DFT results

1. PtSnZr (F$\bar{4}$3m, No. 216): DFT (r2SCAN) enthalpy of formation -1.2 eV atom⁻¹
2. Au$_{2}$BaS$_{2}$ (I4$_{1}$/amd, No. 141): r2SCAN+rVV10 density of states effective mass for electrons 0.81 mₑ, effective density of states in the conduction band at room temperature 1.8e+19 per cm³, ΔE to next CB 0.00 eV, effective mass of a hole (m*$_{h}$) 0.79 mₑ, valence-band density-of-states effective mass 2.0 mₑ, valence-band effective DOS at room temperature 6.9e+19 per cm³
3. S$_{2}$TeZn$_{3}$ (Cc, No. 9): DFT (r2SCAN) highest longitudinal piezoelectric constant e 0.03 C m⁻², largest longitudinal piezoelectric charge coefficient 0.3 pC/N, largest shear piezoelectric strain coefficient 0.5 pC/N, hydrostatic piezoelectric strain coefficient (magnitude) 0.3 pC/N, highest longitudinal piezoelectric coefficient g 3.4 mV m/N, largest electromechanical coupling k_t² 0.0 %
4. NbNi$_{5}$Sn$_{5}$Ti$_{4}$ (R3m, No. 160): DFT (r2SCAN) mean Bader effective charge Q$_{B}$ of Ti 1.39 e, mean Bader effective charge Q$_{B}$ of Nb 1.14 e, mean Bader effective charge Q$_{B}$ of Ni -1.12 e, mean Bader effective charge Q$_{B}$ of Sn -0.23 e
5. IrPtGe4 (I41/amd), (110) surface, 6.3 Å film: DFT (r2SCAN) N(E) within ~0.2 eV of E$_{F}$ 0.563 states/eV per atom
6. Y4AsPTe2 (P2/m): r2SCAN+rVV10 electric field gradient V$_{zz}$ at As 0.63 ×10²¹ V/m², η of the EFG at As 0.57, magnitude of C$_{Q}$(As) 4.72 MHz, highest As NQR frequency 2.49 MHz, electric field gradient V$_{zz}$ at P 0.30 ×10²¹ V/m², η of the EFG at P 0.57
7. diniobium trioxide (C2/c, No. 15): r2SCAN+DMFT at 600 K magnetic-ion PDOS normalized to the total DOS at the poorer DMFT gap edge (0 when the gap is absent or determined by a wide band) 0.00 %
8. phosphonium bromide (P4/nmm, No. 129): r2SCAN+rVV10 c$_{v}$ at 298 K 0.656 J/(g K)
9. B$_{4}$C$_{3}$W$_{5}$ (P$\bar{6}$m2, No. 187): DFT (r2SCAN) reflectance at a wavelength of 58.4 nm from time-dependent density functional theory 45.8 %, reflectance at a wavelength of 30.4 nm from time-dependent density functional theory 0.55 %, 1/α at 58.4 nm (TDDFT) 5.2 nm, 1/α at 30.4 nm (TDDFT) 18.7 nm
10. lanthanum oxytelluride (I4/mmm, No. 139), La 3d XPS peak, reference: fcc lanthanum, in space group 225: DFT (r2SCAN) core-level binding energy shift due to initial-state effects -1.58 eV
11. InRhZr$_{6}$ (R$\bar{3}$, No. 148): DFT (r2SCAN) real relative permittivity (n² − k²) at 633 nm -6.5, ε$_{2}$ at 633 nm 25
12. La8In (C2/m): DFT (r2SCAN) real relative permittivity (n² − k²) at 633 nm -15, ε$_{2}$ at 633 nm 25
13. F$_{6}$FeNaNi (P$\bar{3}$1c, No. 163): hybrid DFT (HSE06) theoretical smallest valence-to-conduction band separation at the same k-point 4.44 eV
14. As$_{3}$In$_{5}$PSb (C2, No. 5), silicon dopant on an arsenic site (site 2 of 3), 1 in 9: PET-OMat-S+D3(BJ) (machine-learned potential) ΔE$_{sub}$ 1.3 eV
15. Mg$_{14}$MnO$_{16}$Zn (Pmmm, No. 47): r2SCAN+U magnetic moment per atom 0.0 μB/atom
16. Cr$_{6}$P$_{4}$U (Pmmn, No. 59): DFT (r2SCAN) magnetic moment per atom 0.0 μB/atom